- Ca3Cd2Cu2As4 [P-3m1]: PBEsol unit cell volume 231.0 Å³, number of formula units Z 1
- Pd2 Si3 [P6_3/mmc]: PBEsol cell volume 155.6 Å³, number of atoms in the cell 10
- AlB3N4 [P-43m]: PBEsol volume of the unit cell (8 atoms) 55.78 Å³, volume per atom 6.973 Å³
- C1 Si3 Sn6 [I-4m2]: PET-MAD-S 1.6 (machine-learned potential) volume of the conventional unit cell 520.5 Å³, number of atoms in the cell 20
- Ga4 Pt2 Sc1 [P6_3/mmc]: r2SCAN volume of the unit cell (Z = 2) 237.0 Å³
- C11b niobium disilicide [I4/mmm]: LDA cell volume 85.90 Å³, number of formula units Z 2, volume per atom 14.32 Å³
- CaNi3Al2 [P6/mmm]: HSE06 unit cell volume 90.00 Å³, number of formula units Z 1
- Cd1 S3 Zn2 [P31m]: Stillinger-Weber (force field) volume of the unit cell (12 atoms) 256.6 Å³, volume per atom 21.39 Å³